Calculated properties

HSE06 hybrid DFT predicts that a pair made of a substitutional germanium impurity at the zirconium site and fluorine in an interstitial position in m-ZrO2 (remark: Ge_Zr–F_i(+2) can rearrange into a lower defect; Ge_Zr–F_i can rearrange into a lower defect; the host may rearrange around Ge_Zr–F_i(+2)) has a metastable (2+/+) thermodynamic transition level above the valence band edge of 0.43 eV and a metastable (2+/+) thermodynamic transition level below the conduction band edge of 4.78 eV.
Boltzmann equation in r2SCAN, with Be's mass set to 65.4 gives ZnBeO2 [I-42d] (temperature: 300, mass of: Be, mass: 65.4) a relative coherence contribution to the lattice thermal conductivity at room temperature (BTE, r2SCAN, one element's mass changed) of 1.36 %, a Γ_4ph/Γ_total of heat-carrying phonons at room temperature (r2SCAN, BTE, mass of one element changed) of 4.4 %, a mean free path above which phonons carry half of the heat at room temperature (Boltzmann transport equation, r²SCAN, altered mass for one element) of 139.1 nm, a κ_ph,a (300 K, r2SCAN BTE, modified mass for one atomic species) of 31.68 W m-1 K-1, a phonon thermal conductivity along the b axis at room temperature from r²SCAN Boltzmann transport calculations with the mass of one atomic species modified of 31.68 W m-1 K-1 and a lattice thermal conductivity along the c axis at room temperature (BTE, r2SCAN, one element's mass modified) of 26.00 W m-1 K-1.
r2SCAN meta-GGA gives RbYSi2O6 [C2/c] an electron effective mass m_n* (density of states) of 0.55 mₑ, an effective density of states at the conduction band edge at room temperature of 1e+19 cm⁻³, a spacing of the two lowest CBs of 0.87 eV, a hole effective mass m_h* of 7.0 mₑ, a hole DOS mass m_dh of 11 mₑ and an effective valence band density of states (300 K) of 9.2e+20 cm⁻³.
r2SCAN+rVV10 with HSE06 band edges gives orthorhombic AlGaN2 (110) [wurtzite (10-10)] contacted by cubic PtAl (100), fit 2 (remark: this method failed a lab check: a barrier's change between two metals on one substrate) an n-SBH of 2.08 eV and a p-SBH of 2.31 eV.
HSE06 hybrid DFT predicts that HfTi2Hg3 [P4/mmm] has a lowest zone-center optical phonon frequency (negative if imaginary) of 57.71 cm-1.
MACE-MPA-0 (machine-learned potential) predicts that Ca4Ag2ZnGa [R-3m] has a mean atomic volume of 25 Å³ per atom.
r2SCAN meta-GGA gives Mg3AuZn [Imma] an ε_1 at 633 nm of -14 and an imaginary part of the dielectric function at 633 nm of 20.
MACE-MPA-0 (machine-learned potential) gives Bi2Si2O7 [C2/m] a lowest zone-center optical phonon frequency (negative if imaginary) of 59.19 cm-1.
G0W0 with the Bethe-Salpeter equation (from r2SCAN) predicts that Sr3V2O8 [R-3m] has a lowest direct exciton energy (G0W0+BSE) of 4.23 eV and a computed binding energy of the exciton associated with the optical gap of 2.10 eV.
r2SCAN meta-GGA predicts that Lu2Cu(SO4)2(TeO3)2 [P-1] has a vibrational Helmholtz energy A_vib at 50 K of 79 meV per atom, a vibrational Helmholtz energy A_vib at 100 K of 76 meV per atom, a vibrational Helmholtz energy A_vib at 200 K of 66 meV per atom, a vibrational Helmholtz energy A_vib at 298 K of 48 meV per atom, a vibrational Helmholtz energy A_vib at 600 K of -41 meV per atom and a vibrational Helmholtz energy A_vib at 1000 K of -211 meV per atom.
DFT (PBEsol) predicts that Ag2HgGeSe2Te2 [Ama2] (remark: doubtful: it relaxed to a cell whose proportions differ from the given one's by over 8%) has a formation enthalpy of 0.0 eV atom⁻¹.
r2SCAN meta-GGA gives the B2 MnNi(111) surface (outermost layer half a plane of Ni, subsurface Mn) a sphere-integrated magnetisation of the outermost nickel atoms of 0.83 μB and a sphere-integrated magnetisation of the outermost manganese atoms of 3.96 μB.
r2SCAN+rVV10 shifted to the HSE06 gap predicts that ordered NaI0.8Cl0.2 [I4/mmm] has an ordinary index n_o at 589 nm (E ⊥ c) of 1.85 and a refractive index for 589 nm light polarised parallel to the c-axis of 1.84.
r2SCAN meta-GGA predicts that Sr2MnGaS5 [P1] has an electron effective mass at 5° from the b axis of 0.97 mₑ and an effective electron mass at 9° to the c direction of 6.3 mₑ.
r2SCAN+D3(BJ) predicts that Sb2Ga2Al3As7 [R3m] has a near-Fermi-level density of states (DOS, window half-width ≈ 0.4 eV) of 0.304 states/eV per atom.
r2SCAN meta-GGA gives Zr3NiIr2Zn2Ga [Amm2] an unscreened plasma frequency of 3.32 eV, a v_F,rms of 3.34 ×10⁵ m/s, a ρ_0 × λ of 17.2 ×10⁻¹⁶ Ω m², a smallest intraband plasma frequency of 2.49 eV, a largest principal value of ω_p of 4.52 eV and a ρλ along the most favorable axis of 10.5 ×10⁻¹⁶ Ω m².
r2SCAN+rVV10 with HSE06 band edges gives the 2D heterostructure GeI2/HgI2 a CBO (GeI2 − HgI2) of 0.304 eV.
r2SCAN+rVV10 shifted to the HSE06 gap predicts that C8H10BrNO [P-1] has a long-wavelength refractive index of 1.81, an ε_inf of 3.26, a n(589 nm) of 1.86, a long-wavelength refractive-index anisotropy of 0.344, a birefringence (λ = 589 nm) of 0.394 and a reciprocal dispersive power of 20.
r2SCAN meta-GGA gives the (101) surface of Mg2Rh [I4/mmm] (ending in Mg over Rh) a direction-averaged surface stress (tensile positive) of 1.4 N/m.
HSE06 hybrid DFT predicts that a pair made of a substitutional cadmium impurity at the gallium site and a vacancy on the gallium sublattice in wurtzite GaN [P63mc] (remark: Cd_Ga–v_Ga(0) can rearrange into a lower defect; the host may rearrange around Cd_Ga–v_Ga(0); Cd_Ga–v_Ga can rearrange into a lower defect) has a metastable (0/-) thermodynamic transition level above the valence band edge of 1.72 eV and a metastable (0/-) thermodynamic transition level below the conduction band edge of 1.48 eV.
r2SCAN meta-GGA predicts that Hf2InSb3 [P-4m2] has a Hf 5d partial density of states at the Fermi level per eV per Hf atom of 0.54, an In 5s partial density of states at the Fermi level per eV per In atom of 0.049, an In 5p partial density of states at the Fermi level per eV per In atom of 0.26, a Sb 5s partial density of states at the Fermi level per eV per Sb atom of 0.016 and a Sb 5p partial density of states at the Fermi level per eV per Sb atom of 0.21.
r2SCAN meta-GGA gives ZrCu7Al5 [Imm2] a ħω_p (intraband, unscreened) of 4.66 eV, a minimum unscreened ħω_p over polarizations of 4.05 eV, a first (lowest) plasmon energy of 16.26 eV, a plasmonic quality factor −ε_1/ε_2 at 633 nm of 0.16, a solar-weighted absorptance of an optically thick sample of 37 % and a fraction of daylight transmitted by a 10-nm-thick film of 23 %.
In the lab, Hf2InC (P63/mmc) shows a = 3.3, c = 14.73 Å (MAX phase). SCAN predicts that Hf2InC MAX phase has a lattice parameter a of 3.298 Å and a cell length c of 14.693 Å.
r2SCAN and r2SCAN+rVV10 gives rhombohedral CsGeCl3 [R3m] a highest polar LO phonon frequency of 293 cm-1.